Simulation summary

According to r²SCAN, SnZn₂SiAs₄ [I4̄] has a total magnetic moment of 0.00 μB/formula unit.
At the r²SCAN level, YAlCO [P63mc] shows a total spin moment of 0.00 μB/formula unit.
According to r²SCAN+U, LiCrTcO4 [Imm2] has a total magnetic moment of 0.00 μB per formula unit.
At the r²SCAN level, β′-ZnAu shows a total magnetic moment of 0.00 μB per formula unit.
At the r²SCAN+rVV10 level, Sn₄CuPt₂ [R3̄m] shows a total magnetic moment of 0.00 μB per formula unit.
According to r²SCAN+rVV10, Cu₂Li₂Br₅ [P1̄] has a total magnetization per formula unit of 0.00 Bohr magnetons.
According to r²SCAN, antifluorite potassium hexabromorhenate (remark: not the ground state) has a total magnetic moment of 3.00 μB per formula unit.
At the r²SCAN level, Au₃Pd₂Ba₃ [Cmcm] shows a magnetic moment per formula unit of 0.00 μB.
At the r²SCAN level, Ac2MnTcO6 [Pmma] shows a total magnetization per formula unit of 0.00 Bohr magnetons.
According to r²SCAN, BeNi₁₅Si₂₄ [P3m1] has a magnetic moment of 0.00 μB per formula unit.
According to r²SCAN, Co₄ZrLi [F4̄3m] has a total spin moment of 5.19 μB/formula unit.
According to r²SCAN, Ni₂TbB₆ [Cmmm] (remark: 4f moments left out) has a net moment per formula unit of 0.00 μB.
According to r²SCAN, CaAg2Cd9 [I41/amd] has a net moment per formula unit of 0.00 μB.
At the r²SCAN level, USF [P4/nmm] shows a magnetic moment of 2.96 μB/formula unit.
According to r²SCAN, Cu₃Gd₂CsS₅ [Cmcm] has a net moment of 0.00 μB/formula unit.
At the r²SCAN level, Bi3Ta4SbO16 [P2/c] shows a net moment of 0.00 μB/formula unit.
At the r²SCAN level, TaAlSrBaO₆ [P6₃/mmc] shows a net magnetic moment of 0.00 μB/formula unit.
At the r²SCAN level, Na₂Ba₂C₃O₉ [Amm2] shows a net magnetic moment of 0.00 μB/formula unit.
According to r²SCAN, nickel germanide [P2₁3] has a net moment of 0.00 μB/formula unit.
According to HSE06+D3(BJ), VHf₃S₂Se₆ [P3m1] (remark: another spin order may be lower) has a total spin moment of 1.00 μB/formula unit.
According to r²SCAN, Ni₁₆Mn₆As₇ [Fm3̄m] has a total spin moment per formula unit of 25.78 μB.
At the r²SCAN+D3(BJ) level, OsCl2F6 [R-3] (remark: another spin order may be lower) shows a net magnetic moment of 2.00 μB/formula unit.
According to r²SCAN+rVV10, CoMnO₄H [P2₁] has a magnetic moment of 0.00 μB per formula unit.
According to r²SCAN+rVV10, AlCdCuS₃ [Cm] has a magnetic moment of 0.00 μB per formula unit.